Simulation summary

ScAsTe (Pnma) | HSE | lattice thermal conductivity along a at 300 K by the Boltzmann equation in HSE06: 4.84 W/(m K) | lattice thermal conductivity along b at 300 K by the Boltzmann equation in HSE06: 6.47 W/(m K) | lattice thermal conductivity along c at 300 K by the Boltzmann equation in HSE06: 4.07 W/(m K) | free path beyond which half of the heat is carried at 300 K by the Boltzmann equation in HSE06: 29.9 nm | mean lattice thermal conductivity with one isotope of each element at 300 K by the Boltzmann equation in HSE06: 5.19 W/(m K) | share of the heat-carrying phonons' scattering that is by four-phonon collisions at 300 K by the Boltzmann equation in HSE06: 3.7 %
NiGeO3 (No. 148) | HSE (remark: without scattering by spins) | lattice thermal conductivity along a at 300 K by the Boltzmann equation in HSE06: 17.63 W/(m K) | lattice thermal conductivity along b at 300 K by the Boltzmann equation in HSE06: 17.63 W/(m K) | lattice thermal conductivity along c at 300 K by the Boltzmann equation in HSE06: 15.58 W/(m K) | mean lattice thermal conductivity with one isotope of each element at 300 K by the Boltzmann equation in HSE06: 17.32 W/(m K) | lattice thermal conductivity in its best direction at 300 K by the Boltzmann equation in HSE06: 17.63 W/(m K)
ilmenite-type zinc metagermanate | HSE | lattice thermal conductivity along a at 300 K by the Boltzmann equation in HSE06: 10.21 W/(m K) | lattice thermal conductivity along b at 300 K by the Boltzmann equation in HSE06: 10.21 W/(m K) | lattice thermal conductivity along c at 300 K by the Boltzmann equation in HSE06: 6.37 W/(m K) | free path beyond which half of the heat is carried at 300 K by the Boltzmann equation in HSE06: 41.0 nm | mean lattice thermal conductivity with one isotope of each element at 300 K by the Boltzmann equation in HSE06: 9.07 W/(m K) | share of the heat-carrying phonons' scattering that is by four-phonon collisions at 300 K by the Boltzmann equation in HSE06: 10.1 %